Computed values

According to DFT-HSE06, Bi1 In1 Sn1 [F-43m] has a unit cell volume (Z = 4) of 405.9 Å³ and a volume per atom of 33.82 Å³.

At the DFT-PBEsol level, In1 Y1 Zn1 [P-62m] shows a unit cell volume (9 atoms) of 193.5 Å³.

At the DFT-PBEsol level, C1 Cd1 Se3 [R-3c] shows a unit cell volume (hexagonal axes, Z = 6) of 686.2 Å³.

At the DFT-PBEsol level, N2 Ta1 V1 [P-6] shows a unit cell volume (12 atoms) of 123.9 Å³ and a volume per atom of 10.33 Å³.

At the DFT (LDA) level, C2 Ge1 Pb3 [P3m1] shows a unit cell volume of 256.8 Å³ and a number of formula units Z of 2.

At the DFT-HSE06 level, Rh1 W1 [Pmma] shows a unit cell volume of 173.4 Å³, a number of atoms in the cell of 12 and a volume per atom of 14.45 Å³.

At the DFT-PBEsol level, AlB2P3 [P3m1] shows a unit cell volume of 170.1 Å³ and a number of formula units Z of 2.

According to DFT-PBE, C1 Re1 [P-6m2] has a unit cell volume (Z = 1) of 20.20 Å³.

According to MS2, Ge2 Na2 S6 Zn1 [Cc] has a unit cell volume (Z = 4) of 1020 Å³ and a volume per atom of 23.18 Å³.

According to GFN1-xTB (tight binding), Ga6P4AsSb [P3m1] has a unit cell volume of 284.5 Å³, a number of formula units Z of 1 and a volume per atom of 23.71 Å³.

According to SevenNet-l3i5+D3(BJ) (machine-learned potential), Ba1 Ca1 O6 Zr2 [Imm2] has a unit cell volume of 283.9 Å³ and a number of formula units Z of 2.

At the DFT-r2SCAN level, Ga1 K1 Mg2 [F-43m] shows a unit cell volume (16 atoms) of 413.6 Å³.

At the r2SCAN+rVV10 level, RaSrI4 [P4/mmm] shows a unit cell volume (Z = 1) of 275.8 Å³ and a volume per atom of 45.96 Å³.

At the PBE+U level, Fe1 Li1 O8 Se2 [C2/m] shows a unit cell volume of 318.0 Å³ and a number of atoms in the cell of 24.

At the DFT-r2SCAN level, Al2ScCd [I4/mmm] shows a unit cell volume of 298.2 Å³, a number of atoms in the cell of 16 and a volume per atom of 18.64 Å³.

According to DFT-r2SCAN, Be1 Cd1 Se2 [I-42d] has a unit cell volume of 355.0 Å³ and a number of atoms in the cell of 16.

At the PBE+D3(BJ) level, H2 Hf1 O6 Sb2 [P-3m1] shows a unit cell volume (11 atoms) of 168.6 Å³.

At the DFT (LDA) level, Hf1 Si1 Te1 [P4/nmm] shows a unit cell volume of 122.0 Å³ and a number of formula units Z of 2.

According to PET-OMat-S (machine-learned potential), Co1 Fe1 Ni4 Ta2 [Cmmm] has a unit cell volume of 197.7 Å³ and a number of atoms in the cell of 16.

According to DFT-r2SCAN, Se7 Te1 Zn8 [F-43m] has a unit cell volume of 1501 Å³ and a number of atoms in the cell of 64.

According to EAM (force field), Cu2 Ta1 [I4/mmm] has a unit cell volume (Z = 2) of 80.36 Å³ and a volume per atom of 13.39 Å³.

According to PET-OMat-S (machine-learned potential), Co1 Rh2 Sr2 [Immm] has a unit cell volume (Z = 2) of 222.4 Å³.

According to DFT-HSE06, K2NiF4-type Ba2SnO4 has a unit cell volume of 228.8 Å³ and a number of formula units Z of 2.

At the optB86b-vdW level, C2 N3 Tl1 [Cmcm] shows a unit cell volume of 402.5 Å³ and a number of atoms in the cell of 24.

According to DFT-r2SCAN, Ac1 Cs1 Ge1 Te4 [P2_1] has a unit cell volume (Z = 2) of 589.0 Å³.

At the DFT-r2SCAN level, Al1 In1 Na2 S2 Se2 [C2] shows a unit cell volume of 418.7 Å³ and a number of formula units Z of 2.

At the r2SCAN-L level, Se3 Te1 Zn4 [I-42m] shows a unit cell volume of 388.7 Å³, a number of formula units Z of 2 and a volume per atom of 24.29 Å³.

According to DFT-r2SCAN, B11 TiAu [P4/nmm] has a unit cell volume (Z = 2) of 67.32 Å³ and a volume per atom of 16.83 Å³.

At the DFT-r2SCAN level, SnSi2O5 [P21/c] shows a unit cell volume (Z = 4) of 509.4 Å³ and a volume per atom of 15.92 Å³.

At the MACE-MPA-0 (machine-learned potential) level, ZrNbVN3 [Imm2] shows a unit cell volume of 129.8 Å³, a number of atoms in the cell of 12 and a volume per atom of 10.81 Å³.

According to PBEsol+D3, Cd3 Mg2 Se5 [I-4m2] has a unit cell volume of 538.0 Å³, a number of atoms in the cell of 20 and a volume per atom of 26.90 Å³.

According to DFT-HSE06, Mo5 V2 [C2/m] has a unit cell volume (14 atoms) of 205.2 Å³ and a volume per atom of 14.66 Å³.